First-principles data

InSn (space group Pm-3m) by DFT-PBE => conventional cell volume 56.28 Å³, number of atoms in the cell 2
Sr₂SnS₃Se (space group Ama2) by r²SCAN+rVV10 => cell volume (Z = 4) 775.2 Å³
Ba₂La₂CoTe₂O₁₂ (space group R3̄) by MACE-MPA-0 (machine-learned potential) => unit cell volume (hexagonal axes, 57 atoms) 810.4 Å³
magnesium zinc hafnium oxide (Mg₃Zn₃HfO₈) (space group C2/m) by DFT-PBEsol => unit cell volume (Z = 2) 316.9 Å³, volume per atom 10.56 Å³
Cs₂TiF₆ (caesium hexafluorotitanate) (space group P3̄m1) by DFT (LDA) => conventional cell volume 150.5 Å³, number of formula units Z 1
intermetallic Sc₃Mg₂NiPb₃ (space group P6₃/mcm) by DFT (r2SCAN) => cell volume V 400.3 Å³, number of atoms in the cell 18
HfCo2In (space group Immm) by DFT (r2SCAN) => volume of the unit cell (8 atoms) 119.9 Å³, volume per atom 14.98 Å³
intermetallic Au₂In₃Sn (space group R3m) by DFT-PBEsol => unit-cell volume (hexagonal axes, 18 atoms) 425.9 Å³, volume per atom 23.66 Å³